Simulation summary

LiPbScO4 (Imma, orthorhombic) by r²SCAN -> ΔE_hull 62 meV atom⁻¹, cohesion energy 5.03 eV atom⁻¹, D_calc 5.85 g cm⁻³, formation energy with SOC -2.173 eV atom⁻¹
Hf2Mo (P4/mmm) by PBEsol -> minimum optical phonon frequency ω_min at the Γ point (imaginary modes negative) 46.01 cm⁻¹
MgFe2(PO4)2 (P1) by HSE06 -> largest unsigned sphere-projected magnetic moment among iron sites 3.46 Bohr magnetons
Ge7C3 (Imm2, orthorhombic) by HSE06 -> calculated Eg 0.00 eV
Sn_Al or Sn_Ga at the Al0.5Ga0.5As/GaAs(001) interface, 1.56·10¹⁴ at./cm² by HSE06 -> site energy when replacing gallium in the interior of GaAs, with the main interface site taken as zero 0.06 eV, E_rel (Ga site, GaAs atomic layer 2, main interface site = 0) 0.04 eV, relative energy when substituting for Ga in the first Al0.5Ga0.5As atomic layer (main interface site = 0) 0.00 eV, site energy when replacing gallium in the interior of Al0.5Ga0.5As, with the main interface site taken as zero -0.03 eV
Sr3Ca3Ag4 (Amm2) by r²SCAN -> silver 4d occupation number per atom 9.9, barycentre of the filled part of the Ag 4d band referenced to the Fermi energy -5.01 eV
SrAg2GeTe4 (I222, orthorhombic) by r²SCAN+rVV10 -> Im ε_inter at ħω = 3 eV 7.7, Im ε_inter at ħω = 5 eV 10
Sr(SCN)2 (C2/c, monoclinic), O-for-N substitution by r²SCAN with HSE06 band edges -> (+/0) level relative to the valence band maximum 2.43 eV, (+/0) level's depth below the conduction band minimum 2.57 eV, (0/-) level relative to the valence band maximum 3.34 eV, (0/-) level's depth below the conduction band minimum 1.66 eV
Fe8Co2Cu (C2/m, monoclinic), (112) surface plane by r²SCAN -> E_vac − EF 4.79 eV
GaAs/Ge(001) heterojunction with Tl replacing an interfacial Ge atom, 1.55·10¹⁴ at./cm² by HSE06 -> segregation energy from bulk Ge -0.62 eV
Sr3Bi2 (R-3, rhombohedral), temp. 300 K by r²SCAN+rVV10 -> cubic force at classical thermal amplitudes (% of harmonic) 19, four-phonon share of heat-carrying phonon scattering in per cent 6, wave-like tunneling share of κL in percent 11
NiAs-type TiAs by HSE06 -> calculated Eg 0.00 eV